Computed values

non-crystalline Si<sub>25.6</sub>Zr<sub>7.4</sub>Mg<sub>5.8</sub>O<sub>39.8</sub>N<sub>21.4</sub>
functional: r²SCAN+rVV10
remark: a learned potential made the glass
harmonic specific heat at 100 K: 0.210 J g⁻¹ K⁻¹
harmonic specific heat at 150 K: 0.345 J g⁻¹ K⁻¹
harmonic specific heat at 200 K: 0.460 J g⁻¹ K⁻¹
harmonic specific heat at 250 K: 0.555 J g⁻¹ K⁻¹
harmonic specific heat at 300 K: 0.632 J g⁻¹ K⁻¹
harmonic specific heat at 400 K: 0.745 J g⁻¹ K⁻¹

8H-zinc sulphide (space group P6<sub>3</sub>mc, hexagonal), -1.2% biaxial strain parallel to (10-10)
functional: MACE-MPA-0 (machine-learned potential)
softest optical mode frequency at q = 0 (negative if unstable): 31.78 cm⁻¹